We ran DFT-r2SCAN on Rb3Cu8Se6 [C2/m] and found that its bulk resistivity times mean free path along the axis where the product is largest is 483 ×10⁻¹⁶ Ω m².

When La₃Ni₂Ru₄ [P1̄] is calculated with DFT-r2SCAN, the bulk resistivity times mean free path along the axis where the product is largest is 50.8 ×10⁻¹⁶ Ω m².

When Ta₄CuB [P4/mcc] is calculated with DFT-r2SCAN, the bulk resistivity times mean free path along the axis where the product is largest is 23.3 ×10⁻¹⁶ Ω m².

When K₂CoBr₆ [R3̄m] is calculated with r2SCAN+U+rVV10, the bulk resistivity times mean free path along the axis where the product is largest is 50.8 ×10⁻¹⁶ Ω m² and the degree of transport spin polarisation is 92 %.

When Zn₃Al₄ [C2/m] is calculated with DFT-r2SCAN, the bulk resistivity times mean free path along the axis where the product is largest is 8.24 ×10⁻¹⁶ Ω m².

When AgAu2AlTe4 [I-42m] is calculated with r2SCAN+rVV10, the bulk resistivity times mean free path along the axis where the product is largest is 28.2 ×10⁻¹⁶ Ω m².

When LaPt₂In [P6₃/mmc] is calculated with DFT-r2SCAN, the bulk resistivity times mean free path along the axis where the product is largest is 20.3 ×10⁻¹⁶ Ω m².

When YZn₁₁Ga [C2/m] is calculated with DFT-r2SCAN, the bulk resistivity times mean free path along the axis where the product is largest is 18.1 ×10⁻¹⁶ Ω m².

When Sc2CoPd [P4/mmm] is calculated with DFT-r2SCAN, the bulk resistivity times mean free path along the axis where the product is largest is 15.3 ×10⁻¹⁶ Ω m² and the degree of transport spin polarisation is 40 %.

When RuBiAsO [P4/nmm] is calculated with DFT-r2SCAN, the bulk resistivity times mean free path along the axis where the product is largest is 116 ×10⁻¹⁶ Ω m².

We ran DFT-r2SCAN on NbV₈Mo₃ [P3m1] and found that its bulk resistivity times mean free path along the axis where the product is largest is 20.9 ×10⁻¹⁶ Ω m².

We ran DFT-r2SCAN on Ti3Zn5 [Cmmm] and found that its bulk resistivity times mean free path along the axis where the product is largest is 27.7 ×10⁻¹⁶ Ω m².

We ran DFT-r2SCAN on Sc₃Se [Pnma] and found that its bulk resistivity times mean free path along the axis where the product is largest is 209 ×10⁻¹⁶ Ω m².

We ran DFT-r2SCAN on In₃Ga₂Sn₃ [P1̄] and found that its bulk resistivity times mean free path along the axis where the product is largest is 15.5 ×10⁻¹⁶ Ω m².

We ran DFT-r2SCAN on Fe3Co [P-1] and found that its bulk resistivity times mean free path along the axis where the product is largest is 12.6 ×10⁻¹⁶ Ω m² and its degree of transport spin polarisation is 78 %.

When Ba2MgAlTe5 [Cmc21] is calculated with r2SCAN+rVV10, the bulk resistivity times mean free path along the axis where the product is largest is 129 ×10⁻¹⁶ Ω m².

We ran DFT-r2SCAN on Sc2MgRh [Immm] and found that its bulk resistivity times mean free path along the axis where the product is largest is 27.2 ×10⁻¹⁶ Ω m².

When Ca2Pt3GaGe4 [P-4m2] is calculated with DFT-r2SCAN, the bulk resistivity times mean free path along the axis where the product is largest is 22.0 ×10⁻¹⁶ Ω m².

When Rb₂CrAs₂ [Ibam] is calculated with r2SCAN+rVV10, the bulk resistivity times mean free path along the axis where the product is largest is 118 ×10⁻¹⁶ Ω m² and the degree of transport spin polarisation is 100 %.

We ran DFT-r2SCAN on Sc₅GeTe₄ [I4/m] and found that its bulk resistivity times mean free path along the axis where the product is largest is 22.6 ×10⁻¹⁶ Ω m².

When FePdPtAg [P4mm] is calculated with DFT-r2SCAN, the bulk resistivity times mean free path along the axis where the product is largest is 11.6 ×10⁻¹⁶ Ω m² and the degree of transport spin polarisation is 49 %.

We ran DFT-r2SCAN on MgAg₃Ga₆ [Cmc2₁] and found that its bulk resistivity times mean free path along the axis where the product is largest is 22.5 ×10⁻¹⁶ Ω m².

We ran DFT-r2SCAN on Zr₅Ge₂Sb [I4/mcm] and found that its bulk resistivity times mean free path along the axis where the product is largest is 28.2 ×10⁻¹⁶ Ω m².

We ran DFT-r2SCAN on Y₂ScRu [Imm2] and found that its bulk resistivity times mean free path along the axis where the product is largest is 25.5 ×10⁻¹⁶ Ω m².

When YbCd₂Sb₂ [P3̄m1] is calculated with r2SCAN+rVV10, the bulk resistivity times mean free path along the axis where the product is largest is 176 ×10⁻¹⁶ Ω m².

When La8Ir3PTe4 [R-3m] is calculated with r2SCAN+rVV10, the bulk resistivity times mean free path along the axis where the product is largest is 37.9 ×10⁻¹⁶ Ω m².

When Sr₁₁Ca₃ [Immm] is calculated with DFT-r2SCAN, the bulk resistivity times mean free path along the axis where the product is largest is 161 ×10⁻¹⁶ Ω m².

We ran DFT-r2SCAN on Hf₅ZrN₅ [C2/m] and found that its bulk resistivity times mean free path along the axis where the product is largest is 20.1 ×10⁻¹⁶ Ω m².

We ran DFT-r2SCAN on RuIr₂Ga₄ [I4/mmm] and found that its bulk resistivity times mean free path along the axis where the product is largest is 20.0 ×10⁻¹⁶ Ω m².